Simulation summary

Formula & Symmetry & Functional & Smallest direct quasiparticle gap from G0W0 on top of HSE06 [eV] & Smallest vertical gap relative to the band gap E$_g$, both from HSE06-based G₀W₀ [eV] \\
\hline
CdTe$_2$ & Pa$\bar{3}$, no. 205 & G0W0 from HSE06 & 1.54 & 0.30 \\
AgAsTeO$_6$ & P$\bar{3}$1c, no. 163 & G0W0 from HSE06 & 3.23 & 0.00 \\